Q: What does DFT-PBEsol give for Cs1 I1 K2 O1 (P4/mmm)?
A: The cell volume (Z = 1) is 165.2 Å³ and the volume per atom is 33.04 Å³.

Task: estimate the DFT (r2SCAN) result for Ta1 V1 (P63/mmc).
Answer: cell volume V 189.1 Å³ and number of formula units Z 6

Q: What does r2SCAN+U give for Nb1 O4 W1 (I41md)?
A: The cell volume V is 288.2 Å³, the number of atoms in the cell is 24 and the volume per atom is 12.01 Å³.

Q: What does DFT (r2SCAN) give for B3 Ba1 Ir5 (P1)?
A: The unit cell volume is 281.0 Å³ and the number of atoms in the cell is 18.

Q: What does DFT (r2SCAN) give for Ir1 Mg1 Pb1 Sc1 (F-43m)?
A: The conventional cell volume is 296.7 Å³, the number of atoms in the cell is 16 and the volume per atom is 18.54 Å³.

Task: estimate the DFT-PBEsol result for Ga4 N3 Sb1 (P3m1).
Answer: unit cell volume 119.8 Å³ and number of atoms in the cell 8

Q: What does DFT (r2SCAN) give for nickel disilicide (Fm-3m)?
A: The cell volume is 156.1 Å³, the number of formula units Z is 4 and the volume per atom is 13.00 Å³.

Task: estimate the DFT-PBEsol result for Ge1 Si1 Sn2 (C2).
Answer: volume of the unit cell 438.8 Å³ and number of formula units Z 4